| crystal | space group | functional | result |
|---|---|---|---|
| CdGeP2S6 | Pc | r2SCAN+rVV10 | unit cell volume (Z = 2) 421.8 Å³ |
| K3BiAs6Se12 | P-3 | r2SCAN+rVV10 | unit cell volume (Z = 1) 627.7 Å³; volume per atom 28.53 Å³ |
| ZrGeO4 | Cmmm | PBE | conventional cell volume 137.5 Å³; number of formula units Z 2 |
| WCu4 | I4/m | r²SCAN | unit cell volume (Z = 2) 124.0 Å³ |
| Al3BP3Sb | Amm2 | OFR2 | unit cell volume 318.8 Å³; number of formula units Z 2 |
| K2LiCuH4 | Fddd | r²SCAN | volume of the conventional unit cell 1020 Å³; number of formula units Z 8 |
| GeBiSbSe4 | R3m | LDA | cell volume (hexagonal axes) 541.9 Å³; number of atoms in the cell 21 |
| BaMgPd | P4/nmm | r²SCAN | conventional cell volume (Z = 2) 171.0 Å³ |
| Ta5V2 | R-3m | PET-OMAD-S (machine-learned potential) | volume of the conventional unit cell (hexagonal axes) 343.9 Å³; number of atoms in the cell 21 |
| YSc2InN4 | P2/m | r²SCAN | conventional cell volume 100.6 Å³; number of atoms in the cell 8 |
| MgZnSi2N4 | P2_1 | PET-OMAD-S+D3(BJ) (machine-learned potential) | unit cell volume 164.2 Å³; number of atoms in the cell 16 |
| W2HI5 | Amm2 | r2SCAN+U+rVV10 | volume of the conventional unit cell (16 atoms) 560.0 Å³; volume per atom 35.00 Å³ |